Compound  Space group  Functional  Result
V3Zn4  P6/mmm  LDA  cell volume (7 atoms) 92.34 Å³
AgP2BiSe6  R-3, no. 148  PET-MAD-S 1.6+D3(BJ) (machine-learned potential)  cell volume (hexagonal axes) 1534 Å³; number of formula units Z 6
In4P3Bi  P-43m, no. 215  PET-OMAD-S (machine-learned potential)  cell volume 225.0 Å³; number of atoms in the cell 8
WSn4C5  P3m1  optB88-vdW  cell volume (10 atoms) 161.6 Å³
CoRuF8  C2/m, no. 12  r2SCAN  cell volume 253.2 Å³; number of atoms in the cell 20
Ta4Mn5NbNi2  C2/m, no. 12  r2SCAN  cell volume 322.9 Å³; number of formula units Z 2
Cu3Sn  P6_3/mmc, no. 194  r²SCAN+SOC  cell volume 112.5 Å³; number of atoms in the cell 8
CsNaZnS2  C2/c, no. 15  PBEsol  cell volume 514.8 Å³; number of formula units Z 4; volume per atom 25.74 Å³
C14H4Cl6N4  P-1  optPBE-vdW  cell volume 393.8 Å³; number of formula units Z 1
alpha-Ti3C2Al  -  PET-OMat-S (machine-learned potential)  cell volume (Z = 2) 153.3 Å³
LaCePt2Sb2  P3m1, no. 156  r²SCAN+rVV10  cell volume 148.4 Å³; number of atoms in the cell 6; volume per atom 24.73 Å³
SnSi7  Amm2  LDA  cell volume (16 atoms) 339.8 Å³; volume per atom 21.24 Å³